Computed values

Q: What does DFT (r2SCAN) give for the Ca-Mg-Cu compound Ca3Mg7Cu2 (space group R-3m)?
A: The formation energy from the elements is -0.07 eV per atom.

Q: What does DFT (r2SCAN) give for RhSbTe (space group P213)?
A: The ω_max is 236 1/cm, the highest zone-center longitudinal optical phonon frequency is 236 1/cm, the average phonon frequency is 156 1/cm, the Debye characteristic temperature from the first moment of the phonon spectrum is 299 K, the widest phononic band gap is 0 1/cm and the zero-point energy is 29.0 meV/atom.

Q: What does DFT (r2SCAN) give for the Zr-Mn-Ag compound Zr3Mn2Ag (space group P4/mmm)?
A: The average net Bader charge per Zr atom is 0.90 e, the average net Bader charge per Mn atom is -0.81 e and the average net Bader charge per Ag atom is -1.08 e.

Q: What does r2SCAN with HSE06 band edges give for substitutional chlorine on the sulfur site in 3R β-CuSCN (space group R3m)?
A: The no. of unpaired e⁻ (charge 0) is 1 and the no. of unpaired e⁻ (charge -1) is 0.00.

Q: What does DFT (r2SCAN) give for PdCu2Zn3 (space group P4/mmm)?
A: The imaginary part of the interband dielectric function at 0.5 eV is 44, the imaginary part of the interband dielectric function at 0.75 eV is 41, the imaginary part of the interband dielectric function at 1 eV is 25, the imaginary part of the interband dielectric function at 1.25 eV is 17, the imaginary part of the interband dielectric function at 1.5 eV is 8.8 and the imaginary part of the interband dielectric function at 2 eV is 4.4.

Task: estimate the DFT (r2SCAN) result for EuCuTeO6 (space group P-31c) (at 300 K).
Answer: median phonon MFP for thermal transport 39 nm, thermal-conductivity-weighted median phonon group velocity 2.7 km s⁻¹ and median relaxation time τ of the heat carriers 14 ps

Task: estimate the r2SCAN+rVV10 result for C6H6Cl2N2Pt (space group P21/c).
Answer: Pt 5d orbital occupancy per atom 8.4, Pt 5d-band center vs. VBM (occupied states) -1.76 eV, C 2p orbital occupancy per atom 2.7, C 2p-band center vs. VBM (occupied states) -5.41 eV, N 2p orbital occupancy per atom 3.6 and N 2p-band center vs. VBM (occupied states) -5.85 eV

Task: estimate the HSE06 with spin–orbit coupling result for electrons in the conduction band of cesium potassium palladium fluoride CsK2PdF5 (space group P4/mbm) (remark: The electrons are so heavy that they may hop rather than move in bands, which the calculation assumes).
Answer: thermopower at 900 K for a doping level of 1e+18 cm⁻³ -810 μV/K, thermopower at 900 K for a doping level of 1e+19 cm⁻³ -612 μV/K, thermopower at 900 K for a doping level of 1e+20 cm⁻³ -412 μV/K and thermopower at 900 K for a doping level of 1e+21 cm⁻³ -207 μV/K

Q: What does r2SCAN+rVV10 shifted to the HSE06 gap give for C16H18RuS2 (space group P-1)?
A: The photon energy at which the direct absorption coefficient reaches 1 μm⁻¹ is 3.06 eV, the calculated excess of the optical onset over the energy gap is 0.16 eV, the photon energy at which the direct absorption coefficient reaches 10 μm⁻¹ is 3.71 eV, the linear absorption coefficient (direct transitions, 589 nm) is 0.00 per μm and the limiting efficiency of a 0.5-micrometre-thick solar cell based on the direct absorption spectrum is 3.9 %.

Q: What does DFT (r2SCAN) give for AgAlP2S6 (space group Fdd2)?
A: The CBM effective mass is 0.89 mₑ.

Q: What does r2SCAN+rVV10 give for the platinum vanadium selenide PtVSe5 (space group Cmcm)?
A: The imaginary part of the interband dielectric function at 3 eV is 15 and the imaginary part of the interband dielectric function at 5 eV is 5.4.

Task: estimate the HSE06 with spin–orbit coupling result for electrons in the conduction band of thortveitite-type Ca2As2O7.
Answer: thermopower at 600 K for a doping level of 1e+18 cm⁻³ -498 μV/K, thermopower at 600 K for a doping level of 1e+19 cm⁻³ -302 μV/K and thermopower at 600 K for a doping level of 1e+20 cm⁻³ -128 μV/K

Q: What does PBEsol+DMFT give for substitutional antimony on the arsenic site in vanadium palladium arsenide VPd5As (space group P4/mmm) (1 in 4)?
A: The largest screened d-shell local moment in the paramagnetic phase is 2.342 Bohr magnetons and the maximum instantaneous local moment of a d shell is 2.746 Bohr magnetons.

Q: What does hybrid DFT (HSE06) give for Ge6S2SeTe3 (space group C2/m)?
A: The calculated direct band gap is 0.493 eV.

Task: estimate the r2SCAN+U result for the manganese iron oxide MnFeO3 (space group Ibca).
Answer: net magnetization 0.00 Bohr magnetons per atom

Q: What does DFT (r2SCAN) give for the yttrium rhodium hydride YRhH3 (space group Cmcm)?
A: The mean interband ε″ (800–2500 nm) is 4.9.

Q: What does r2SCAN0 give for the indium titanium molybdenum oxide InTiMo2O6 (space group Amm2)?
A: The formation energy from the elements is -2.06 eV per atom.

Task: estimate the DFT (r2SCAN) result for Eu4Ir8As7 (space group P21/m).
Answer: net magnetization 0.00 Bohr magnetons per atom

Task: estimate the DFT (r2SCAN) result for a (11-22) slab of Ti-Nb-Mn-Al compound Ti3NbMn6Al2 (space group P3m1).
Answer: surface energy σ 2.11 J/m^2

Task: estimate the DFT (r2SCAN) result for alpha-Li2MnSnS4.
Answer: hull distance 0.0 meV/atom, energy of cohesion 3.77 eV per atom, D_calc 2.97 g cm⁻³ and formation energy with SOC -1.082 eV per atom
Experiment gives Li2MnSnS4 (Pna21) a density of 2.981 g/cm³ (α, orthorhombic, X-ray density).

Q: What does DFT (r2SCAN) give for Fe3Ni2Rh3 (space group Immm)?
A: The Drude plasma energy ħΩ_p is 4.93 eV, the Fermi velocity vF (rms) is 5.50 ×10⁵ m/s, the electrical resistivity times electron MFP is 15.3 ×10⁻¹⁶ Ω m², the lowest Drude plasma frequency is 4.52 eV, the largest principal plasma frequency is 5.18 eV and the ρλ product along the best axis is 12.6 ×10⁻¹⁶ Ω m².

Q: What does DFT (r2SCAN) give for SrPt3Al9 (space group R32)?
A: The Fermi-level DOS projected onto Sr 4d orbitals (per eV per Sr atom) is 0.44, the Fermi-level DOS projected onto Pt 5d orbitals (per eV per Pt atom) is 0.10 and the Fermi-level DOS projected onto Al 3p orbitals (per eV per Al atom) is 0.19.

Task: estimate the PET-OMat-S (machine-learned potential) result for the yttrium vanadium nitride YVN2 (space group P63/mmc).
Answer: C44 122.4 GPa, Poisson's ratio (Voigt–Reuss–Hill average) 0.219, aggregate compressional wave velocity VP 7.824 km s⁻¹, transverse sound velocity vt of the polycrystalline aggregate 4.694 km s⁻¹ and Debye temperature from elastic constants 692.7 K

Q: What does hybrid DFT (HSE06) give for substitutional iodine on the selenium site in rubidium silver selenide RbAgSe4 (space group P212121) (site 4a at 0.19 0.86 0.1)?
A: The transition level ε(1+/0) measured from the VBM is 0.78 eV, the transition level ε(1+/0) measured down from the CBM is 1.16 eV, the transition level ε(0/1-) measured from the VBM is 1.05 eV and the transition level ε(0/1-) measured down from the CBM is 0.90 eV.